Calculated properties

monoclinic Hg2CdCl4 (C2/m, monoclinic) was studied in HSE06+D3, where its formation energy equals -0.93 eV/atom.

In experiments on Fe3O4 (magnetite, Fd-3m), the formation enthalpy is -1117.1 kJ/mol (298 K). Within r2SCAN+U, orthorhombic Fe3O4 (iron(II,III) oxide) (Cmc21, orthorhombic) is found to have a formation energy of -1.55 eV/atom.

Within r²SCAN, trigonal Cu6NiS7 (P3m1, trigonal) is found to have a formation energy of -0.31 eV/atom.

Within r2SCAN+rVV10, B2AsS (P-3m1) is found to have a formation energy of -0.16 eV/atom.

orthorhombic CsLuPoTe (I212121, orthorhombic) was studied in HSEsol, where its formation energy equals -1.19 eV/atom.

cubic WMoF6 (Fm-3m, cubic) was studied in r2SCAN+U, where its formation energy equals -2.62 eV/atom.

Li2SrGeS4 (I-42m) was studied in HSE06, where its formation energy equals -1.37 eV/atom.

BaAcIn6 (Fm-3m) was studied in PBE, where its formation energy equals -0.34 eV/atom.

TbFeH3 (Pm-3m) (no spin) was studied in PBE, where its formation energy equals -0.35 eV/atom.

Within r2SCAN+rVV10, rhombohedral NaCd2InS4 (R-3m, rhombohedral) is found to have a formation energy of -0.93 eV/atom.

Within PBE, TmPtTl (P-62m) is found to have a formation energy of -0.77 eV/atom.

Within r2SCAN+rVV10, Ca3SiI2 (P-3m1) is found to have a formation energy of -1.02 eV/atom.

Within r2SCAN+rVV10, Ca5SiSb2 (P-3m1) is found to have a formation energy of -0.78 eV/atom.

Within PBEsol, monoclinic Li2CaSiO4 (lithium calcium silicate) (Cm, monoclinic) is found to have a formation energy of -2.74 eV/atom.

trigonal Co4Ag5Sn3 (P3m1, trigonal) was studied in PBE (remark: doubtful: it includes the strain energy of another functional's geometry), where its formation energy equals 0.28 eV/atom.

Within PBEsol, CaCuN (P63/mmc) is found to have a formation energy of -0.27 eV/atom.

Within r²SCAN, YSnTe (P4/nmm) is found to have a formation energy of -1.11 eV/atom.

cubic CeNF (F-43m, cubic) was studied in r²SCAN, where its formation energy equals -2.70 eV/atom.

Within r2SCAN+rVV10, monoclinic Zn3Te2Br2 (Cm, monoclinic) is found to have a formation energy of -0.68 eV/atom.

MgAgSb (F-43m) was studied in LDA, where its formation energy equals -0.27 eV/atom.

Within r2SCAN+U, monoclinic Fe8O11 (C2, monoclinic) is found to have a formation energy of -1.60 eV/atom.

SbOF (P21/c) was studied in PBE+D3, where its formation energy equals -1.78 eV/atom.

ScGaN2 (P3m1) was studied in PET-OMAD-S (machine-learned potential), where its formation energy equals -1.13 eV/atom.

tetragonal Ba2RhIrN2 (P42/mnm, tetragonal) was studied in r2SCAN+rVV10, where its formation energy equals -0.66 eV/atom.